- Cr2O6Ra in No. 63: r²SCAN+U E_form -2.3 eV/atom
- PoAlGaS4 in I-4: PET-MAD-S 1.6 (machine-learned potential) E_form -0.8 eV/atom
- Pd7Zn3 in No. 12: r2SCAN E_form -0.4 eV/atom
- CErGeRu2 in No. 63: r2SCAN (remark: doubtful: it includes the strain energy of another functional's geometry) E_form -0.4 eV/atom
- Pd5Au7 in C2/m: r2SCAN E_form -0.1 eV/atom
- AmB2Fr2O7 in No. 15: r2SCAN E_form -2.4 eV/atom
- Ge3Pd2Ta in No. 11: r2SCAN E_form -0.3 eV/atom
- BCCo2La in No. 107: PBEsol E_form -0.4 eV/atom